DFT results

1. PuSrTlBr6 (P-31c): r2SCAN+U modulus of the Pu atomic spin moment with SO coupling 4.65 μB, spin contribution to the total magnetic moment with SOC 4.86 μB per formula unit
2. IrNi3Co2 (C2/m): r2SCAN modulus of the Co atomic spin moment with SO coupling 2.02 μB, modulus of the Ni atomic spin moment with SO coupling 0.83 μB, modulus of the Ir atomic spin moment with SO coupling 0.70 μB, spin contribution to the total magnetic moment with SOC 6.79 μB per formula unit
3. Ga4Pt3MnY2 (P-4m2): r2SCAN modulus of the Mn atomic spin moment with SO coupling 3.76 μB
4. Pt14VTa (P4/mmm): r2SCAN modulus of the V atomic spin moment with SO coupling 1.40 μB
5. HfAgGe2O7 (C2): r2SCAN modulus of the Ag atomic spin moment with SO coupling 0.46 μB
6. Au4HfMg3 (P4/mmm): r2SCAN modulus of the Hf atomic spin moment with SO coupling 0.29 μB
7. NpAgTlBr6 (P-31c): r2SCAN+U modulus of the Np atomic spin moment with SO coupling 2.85 μB, spin contribution to the total magnetic moment with SOC 2.88 μB per formula unit
8. Cu2PtPd9 (P4/mmm): r2SCAN modulus of the Pd atomic spin moment with SO coupling 0.21 μB, modulus of the Pt atomic spin moment with SO coupling 0.25 μB, spin contribution to the total magnetic moment with SOC 2.08 μB per formula unit
9. TiFeNaTe3 (P-1): r2SCAN modulus of the Fe atomic spin moment with SO coupling 3.07 μB, modulus of the Ti atomic spin moment with SO coupling 0.57 μB
10. NpUN4 (R-3m): r2SCAN modulus of the Np atomic spin moment with SO coupling 0.99 μB, modulus of the N atomic spin moment with SO coupling 0.11 μB, spin contribution to the total magnetic moment with SOC 0.82 μB per formula unit
11. VSbO2Br (P21/m): r2SCAN+U modulus of the V atomic spin moment with SO coupling 2.25 μB
12. AuVHf2N (P4/mmm): r2SCAN modulus of the V atomic spin moment with SO coupling 1.55 μB
13. Na2PbPuF8 (Pmmm): r2SCAN modulus of the Pu atomic spin moment with SO coupling 3.40 μB, spin contribution to the total magnetic moment with SOC 3.85 μB per formula unit
14. Y2NpO6 (P42/mnm): r2SCAN modulus of the Np atomic spin moment with SO coupling 0.95 μB, spin contribution to the total magnetic moment with SOC 0.95 μB per formula unit
15. Mn3SeI7 (P3m1): r2SCAN+U+rVV10 modulus of the Mn atomic spin moment with SO coupling 4.28 μB, modulus of the Se atomic spin moment with SO coupling 0.35 μB, spin contribution to the total magnetic moment with SOC 12.29 μB per formula unit
16. NpGeI6 (C2/m): r2SCAN+rVV10 modulus of the Np atomic spin moment with SO coupling 3.01 μB
17. Cu2LaRa2TlO7 (Pmm2): r2SCAN+U modulus of the Cu atomic spin moment with SO coupling 0.57 μB
18. CrXeF6 (P21/c): r2SCAN+U+rVV10 modulus of the Cr atomic spin moment with SO coupling 1.56 μB
19. UAgI6 (P-31m): r2SCAN+rVV10 modulus of the U atomic spin moment with SO coupling 1.31 μB
20. RbPuBr3 (Pnma): r2SCAN+U modulus of the Pu atomic spin moment with SO coupling 5.42 μB, spin contribution to the total magnetic moment with SOC 5.87 μB per formula unit
21. NaLaUS4 (Imma): r2SCAN+rVV10 modulus of the U atomic spin moment with SO coupling 1.78 μB, spin contribution to the total magnetic moment with SOC 1.90 μB per formula unit
22. CrCuSbO6 (P42nm): r2SCAN+U modulus of the Cu atomic spin moment with SO coupling 1.04 μB, modulus of the Cr atomic spin moment with SO coupling 1.69 μB, modulus of the O atomic spin moment with SO coupling 0.16 μB
23. NpPO4F2 (Pmmn): r2SCAN+rVV10 modulus of the Np atomic spin moment with SO coupling 1.60 μB, spin contribution to the total magnetic moment with SOC 1.88 μB per formula unit
24. Ru4VHf5 (P4/mmm): r2SCAN modulus of the V atomic spin moment with SO coupling 2.36 μB